Simulation summary

## AlB4Sb5 in R3m
TM results
cell volume V (hexagonal axes): 586.5 Å³
number of formula units Z: 3

## rhombohedral strontium tin selenide SrSnSe$_2$ in R$\bar{3}$m, No. 166
r2SCAN results
cell volume V (hexagonal axes): 354.7 Å³
number of formula units Z: 3

## CsBeAs in P-6m2
r2SCAN results
cell volume V (Z = 1): 79.41 Å³

## hexagonal intermetallic CaZnSn in P6$_3$mc, No. 186
r2SCAN results
cell volume V (Z = 2): 141.6 Å³

## rhombohedral aluminum gallium arsenide Al$_3$Ga$_2$As$_5$ in R3m, No. 160
MACE-MPA-0 (machine-learned potential) results
cell volume V (hexagonal axes): 704.8 Å³
number of formula units Z: 3

## DyMn2Si2 in I4/mmm
TM results
cell volume V: 151.9 Å³
number of atoms in the cell: 10
volume per atom: 15.19 Å³

## monoclinic chromium telluride Cr$_7$Te$_8$ in C2/m, No. 12
PBEsol results
cell volume V (30 atoms): 659.7 Å³

## monoclinic potassium hexafluorocobaltate(III) in P2$_1$/c, No. 14
r2SCAN+U results
cell volume V (Z = 4): 619.2 Å³

## trigonal intermetallic CsNi$_3$PbSn$_4$ in P3m1, No. 156
r2SCAN results
cell volume V (9 atoms): 239.5 Å³
volume per atom: 26.61 Å³

## rhombohedral Sr$_2$AsI in R$\bar{3}$m, No. 166
PBEsol results
cell volume V (hexagonal axes, 12 atoms): 417.4 Å³

## La2NiAu3Al4 in P-4m2
r2SCAN results
cell volume V: 200.9 Å³
number of atoms in the cell: 10

## TaSbO5 in I4mm
PBEsol results
cell volume V: 258.5 Å³
number of atoms in the cell: 14

## Na2Pd2US4 in C2/m
r2SCAN results
cell volume V (18 atoms): 367.2 Å³

## monoclinic AgSi$_2$Bi$_2$As in Cc, No. 9
PBEsol results
cell volume V (Z = 4): 656.2 Å³
volume per atom: 27.34 Å³

## orthorhombic intermetallic Fe$_2$Co in Fmmm, No. 69
PBEsol results
cell volume V (Z = 4): 131.7 Å³

## monoclinic tantalum niobium vanadium oxide TaNbV$_2$O$_{10}$ in Pm, No. 6
r2SCAN results
cell volume V: 182.2 Å³
number of formula units Z: 1
volume per atom: 13.01 Å³